First-principles data

Sr₂AuSb (Fm-3m, cubic)
functional: HSE06
computed minimum direct band gap: 0.97 eV

Cs₂S₅ (P2₁2₁2₁, orthorhombic)
functional: HSE06
computed minimum direct band gap: 2.71 eV
computed band gap in the presence of spin-orbit coupling: 2.70 eV

A15 V₃Ir, (111)-plane biaxial strain: +2.4%
functional: r2SCAN
density of states within about 0.2 eV of the Fermi energy: 0.548 states/eV per atom
energy relative to the unstrained structure: 19.35 meV atom⁻¹
direction-averaged in-plane stress σ_ip (positive for tension): 9.302 GPa

LuPd2Sn (Fm-3m)
functional: r2SCAN
Fermi-level DOS including spin-orbit effects: 0.40 per eV per atom

Na₃ReF₈ (I4/mmm, tetragonal)
functional: r2SCAN
abs(m_spin) on Re (SOC): 1.07 μB

SrWN₃ (C2/m, monoclinic)
functional: r2SCAN
rigidity modulus: 51.1 GPa
tensile modulus: 131 GPa
Poisson's ratio (μ): 0.29
ρ: 6.86 g/cm3
incompressibility K: 94.7 GPa
universal anisotropy factor A_U: 1.1

Cs2Tl2CdF6 (C2/m)
functional: r2SCAN shifted to the HSE06 gap
refractive index extrapolated to infinite wavelength: 1.64
optical permittivity ε_opt: 2.69
index of refraction n for 589 nm light: 1.67
double refraction at long wavelengths: 0.019
optical birefringence at 589 nm: 0.018
Abbe's number: 32

Y₂Ti₂O₇ (Cmc2₁, orthorhombic)
functional: r2SCAN
maximum Pockels coefficient r_max: 10.6 pm/V
largest EO figure of merit n³r: 112 pm/V
maximum electro-optic figure of merit n³r/ε (ε along the field): 4.52 pm/V

CrIrTe₄ (C2/m, monoclinic)
functional: r2SCAN+rVV10
(ρλ)_max (worst transport axis): 50.3 ×10⁻¹⁶ Ω m²

alpha-quartz SiO₂ (P3₂21, trigonal), pair made of substitutional B on the Si site and a Na interstitial defect
functional: r2SCAN
remark: the host may rearrange around B_Si–Na_i(-2); some electrons of B_Si–Na_i(-2) may be the host's own
metastable double acceptor level (1−/2−) above E_v: 5.84 eV

MgMnO₃ (Pnma, orthorhombic)
functional: r2SCAN+U
Mn NQCC (absolute value): 12.5 MHz
Mn NQR frequency ν_NQR (highest line): 3.65 MHz

alpha-Si₃N₄, substitutional Mg on the Si site, Wyckoff site 6c, atomic coordinates 0.09, 0.83, 0.29
functional: HSE06
remark: further charges may be stable
zero-phonon line for electron capture in charge state -1: 4.62 eV
Franck–Condon relaxation energy on electron trapping by the -1 charge state: 0.87 eV
⟨ħω⟩ (e⁻ capture, initial q = -1): 94 meV
lower bound on the electron–phonon coupling strength (Huang–Rhys S) for electron capture at defect charge -1: 9.3
classical barrier for electron capture by multiphonon emission at a center of charge -1: 4.01 eV
E_em (radiative e⁻ capture, initial charge -1): 3.75 eV

cubic Na₃Sb, ε_[001] = +0.5%, uniaxial
functional: PBEsol
lowest Γ-point phonon frequency excluding acoustic modes (imaginary reported as negative): 85.50 cm-1

MoMn₅C₃ (Cm, monoclinic), double counting: fixed, bands: pbesol, kelvin: 600
functional: PBEsol+DMFT at 600 K with a fixed double counting, paramagnetic
DMFT bandgap E_g in the PM phase: 0.0 eV
DMFT mass enhancement 1/Z: 2.45
DMFT-calculated electronic heat capacity coefficient per f.u.: 82.7 mJ/(mol K²)
largest screened local moment along one axis from paramagnetic DMFT: 1.26 μB
max. local √⟨m_z²⟩ (DMFT): 2.30 μB

Tl3NbSe4 (I-43m)
functional: PBEsol
lowest Γ-point phonon frequency excluding acoustic modes (imaginary reported as negative): 28.56 cm-1
ε_∞ (isotropic average): 8.972
isotropically averaged refractive index n(λ → ∞): 2.995
double refraction (n_e − n_o): 0.000

C₄H₂O₃ (P2₁2₁2₁, orthorhombic)
functional: r2SCAN+rVV10
avg. Bader vol. (C): 8.5 Å3
avg. Bader vol. (H): 5.6 Å3
avg. Bader vol. (O): 17.2 Å3

Sr3Ag2Au9 (Immm)
functional: r2SCAN
44 component of the elastic stiffness tensor in Voigt notation: 23.6 GPa
55 component of the elastic stiffness tensor in Voigt notation: 22.9 GPa
66 component of the elastic stiffness tensor in Voigt notation: 24.5 GPa

ScGaS3 (Pnma), at 300 K
functional: r2SCAN
a-axis κ_ph within one 100 nm crystallite: 2.1 W m⁻¹ K⁻¹
b-axis κ_ph within one 100 nm crystallite: 9.7 W m⁻¹ K⁻¹
c-axis κ_ph within one 100 nm crystallite: 2.6 W m⁻¹ K⁻¹

La₃CuSiS₇ (P6₃, hexagonal), substitutional N on the S site, Wyckoff site 6c, atomic coordinates 0.12, 0.59, 0.28
functional: HSE06
donor level (1+/0) above E_v: 0.46 eV
donor level (1+/0) below E_c: 2.21 eV
acceptor level (0/1−) above E_v: 0.52 eV
acceptor level (0/1−) below E_c: 2.15 eV

BiCuOSe (P4/nmm), N on Se's site, in the growth that favours it most
functional: r2SCAN with HSE06 band edges
defect formation enthalpy with the Fermi energy at midgap: 3.41 eV

Ca2LaIr (Pnma)
functional: r2SCAN
Fermi-level DOS including spin-orbit effects: 0.61 per eV per atom
spin-orbit-corrected cohesive energy E_coh: 4.00 eV/atom

Cu₂CdSnSe₃S (Cm, monoclinic), at a temperature of 300 K
functional: r2SCAN
cutoff frequency for 50% of the phonon heat transport in 100 nm grains: 36 cm-1
cutoff frequency for 90% of the phonon heat transport in 100 nm grains: 82 cm-1

Cs2Rb2OBr2 (I4/mmm)
functional: SevenNet-0 (machine-learned potential)
isotropic shear modulus μ (Hill approximation): 2.60 GPa
E_VRH: 7.28 GPa
stiffness matrix element C11: 24.15 GPa
stiffness matrix element C12: 6.77 GPa
stiffness matrix element C13: 8.07 GPa
stiffness matrix element C33: 17.56 GPa

MgCd₂O₃ (Cmc2₁, orthorhombic)
functional: r2SCAN
remark: signs depend on the cell's orientation
clamped-ion electro-optic coefficient r33: 5.25 pm/V
clamped-ion electro-optic coefficient r13: -1.42 pm/V
clamped-ion electro-optic coefficient r51: -1.39 pm/V
clamped-ion electro-optic coefficient r23: -0.95 pm/V
clamped-ion electro-optic coefficient r42: -0.94 pm/V

BaLuO₂Cl (P4mm, tetragonal)
functional: r2SCAN
lowest Γ-point phonon frequency excluding acoustic modes (imaginary reported as negative): 114.3 cm-1
mean κ_lat (T = 300 K): 8.828 W m⁻¹ K⁻¹
lattice thermal conductivity perpendicular to the c axis at room temperature: 11.53 W m⁻¹ K⁻¹
κ_L along the c axis at room temperature: 3.431 W m⁻¹ K⁻¹
orientation-averaged phonon thermal conductivity at room temperature for isotopically pure material: 8.863 W m⁻¹ K⁻¹

MgMoN2 (P63/mmc), at 300 K
functional: r2SCAN
50% quantile of the κ_L-weighted phonon frequency distribution: 168 cm-1
90% quantile of the κ_L-weighted phonon frequency distribution: 273 cm-1

half-Heusler ZrIrSb
functional: r2SCAN
remark: signs depend on the cell's orientation
nonlinear optical coefficient d14: -53.2 pm/V

bulk 2H-MoS₂ (P6₃/mmc, hexagonal), Mg hopping between interstitial positions, +2 charge state
functional: HSE06
migration energy barrier E_m parallel to the (0 0 1) plane: 1.00 eV

Ti₅Si (Cmmm, orthorhombic)
functional: HSE06
density of states within about 0.4 eV of the Fermi energy: 0.690 states/eV per atom

R3c BiAlO₃ (11-20) deposited on Fm-3m PbS (110)
functional: r2SCAN+rVV10
shortest interfacial contact distance: 2.43 Å

Nb₃W(PO₄)₆ (R3, rhombohedral)
functional: r2SCAN
remark: with most of the surface rearranged
elongation of the Wulff polyhedron: 1
equilibrium crystal shape (ECS) flatness: 1.236
dominant facet family's share of the equilibrium crystal shape (ECS) area: 54 %
weighted surface energy of the Wulff shape: 0.81 J/m²
formation energy of a 5-nanometer particle: -2.411 eV/atom
sphericity of the equilibrium crystal shape: 0.91

Sr2AgAuP2 (P-6m2)
functional: r2SCAN
reflectance at a wavelength of 450 nm: 46 %
reflectance at a wavelength of 550 nm: 45 %
reflectance at a wavelength of 633 nm: 36 %
reflectance at a wavelength of 650 nm: 36 %